Nd3Te4 (I-43d); DFT-r2SCAN; formation energy: -1.7 eV per atom
Sr3YFeO6 (#167), temperature: 600 K; r2SCAN+U; lattice thermal conductivity: 2.9 W/(m K); isotopically pure lattice thermal conductivity: 2.9 W/(m K); lattice thermal conductivity in 100 nm grains: 2.5 W/(m K); lattice thermal diffusivity: 1.0 mm²/s; isochoric heat capacity: 2.76 MJ/(m³ K); heat capacity weighted anharmonic linewidth percent of frequency: 6.0
La4GaGe2 (#122); DFT-r2SCAN; elastic constant (C11): 89.6 GPa; elastic constant (C12): 29.6 GPa; elastic constant (C13): 30.3 GPa; elastic constant (C33): 87.3 GPa; elastic constant (C44): 19.3 GPa; elastic constant (C66): 9.2 GPa
La3ReO8 (#63); DFT-r2SCAN; mean Bader charge (La): 2.19 e; mean Bader charge (Re): 3.11 e; mean Bader charge (O): -1.21 e